r²SCAN+rVV10 predicts that C14H28Li4O20 (P-1) has an energy offset between the first and second valence bands of 0.60 eV.

DFT-r2SCAN predicts that Na3PdH5 (P4/mbm) has an energy offset between the first and second valence bands of 0.48 eV.

r²SCAN+rVV10 gives K2LaPrS4 (P2/m) an energy offset between the first and second valence bands of 0.00 eV.

DFT-r2SCAN predicts that Ca10AlTi8TaSi10O50 (P-1) has an energy offset between the first and second valence bands of 0.08 eV.

r²SCAN+rVV10 gives CsPr2Ag3Te5 (Cmcm) an energy offset between the first and second valence bands of 0.07 eV.

r²SCAN+rVV10 predicts that Cs2GeI2Br2 (I4/mmm) has an energy offset between the first and second valence bands of 1.15 eV.

DFT-r2SCAN predicts that CdGe(PO4)2 (C2/m) has an energy offset between the first and second valence bands of 0.67 eV.

r²SCAN+rVV10 predicts that ordered Rb0.5K0.5InBr2 (P2/m) has an energy offset between the first and second valence bands of 0.22 eV.

DFT-r2SCAN predicts that NH4Sb4F13 (I-4) has an energy offset between the first and second valence bands of 0.17 eV.

DFT-r2SCAN gives BaSn(SO4)2 (P-3) an energy offset between the first and second valence bands of 1.07 eV.

r²SCAN+rVV10 predicts that C16H17NO6 (P-1) has an energy offset between the first and second valence bands of 0.00 eV.

DFT-r2SCAN gives K3SmEr2O6 (C2/m) an energy offset between the first and second valence bands of 0.00 eV.

DFT-r2SCAN gives ErZnAsO (P4/nmm) an energy offset between the first and second valence bands of 0.00 eV.

DFT-r2SCAN gives Tb2Se3 (Pnma) an energy offset between the first and second valence bands of 0.24 eV.

DFT-r2SCAN gives Sr3La(CN2)2F5 (Cm) an energy offset between the first and second valence bands of 0.16 eV.

r²SCAN+rVV10 gives Bi2Sn2S5 (P-3m1) an energy offset between the first and second valence bands of 0.58 eV.